VPd4Al [P4/mmm] | r²SCAN | ρλ along the worst axis: 21.7 ×10⁻¹⁶ Ω m²
Ti3Mn4Ga [P4/mmm] | r²SCAN | ρλ along the worst axis: 191 ×10⁻¹⁶ Ω m²
Ti5Si [Cmmm] | r²SCAN | ρλ along the worst axis: 33.8 ×10⁻¹⁶ Ω m²
Y3Fe7B2 [R-3m] | r²SCAN | ρλ along the worst axis: 120 ×10⁻¹⁶ Ω m²
Pd2Ag2Bi [C2/m] | r²SCAN | ρλ along the worst axis: 20.5 ×10⁻¹⁶ Ω m²
Sr2NiIn2 [C2/m] | r²SCAN | ρλ along the worst axis: 62.8 ×10⁻¹⁶ Ω m²
Pd3Ag3Au2 [Immm] | r²SCAN | ρλ along the worst axis: 18.1 ×10⁻¹⁶ Ω m²
BaAgGe [Imm2] | r²SCAN | ρλ along the worst axis: 87.2 ×10⁻¹⁶ Ω m²
Ca2FeO4 [I41/acd] | r2SCAN+U | ρλ along the worst axis: 273 ×10⁻¹⁶ Ω m² | spin polarization of the current: 100 %
Li3CaZn8 [P3m1] | r²SCAN | ρλ along the worst axis: 19.5 ×10⁻¹⁶ Ω m²
Ba6Tl5 [Immm] | r²SCAN | ρλ along the worst axis: 112 ×10⁻¹⁶ Ω m² | spin polarization of the current: -64 %
Rh4SnSb3 [Pm] | r²SCAN | ρλ along the worst axis: 32.4 ×10⁻¹⁶ Ω m²
LaIrIn3 [Pnma] | r²SCAN | ρλ along the worst axis: 53.3 ×10⁻¹⁶ Ω m²
La4IrTe2S [P2/m] | r2SCAN+rVV10 | ρλ along the worst axis: 41.4 ×10⁻¹⁶ Ω m²
Ag5In4 [P-1] | r²SCAN | ρλ along the worst axis: 13.9 ×10⁻¹⁶ Ω m²
BaMgZnIn2 [I-4m2] | r²SCAN | ρλ along the worst axis: 17.9 ×10⁻¹⁶ Ω m²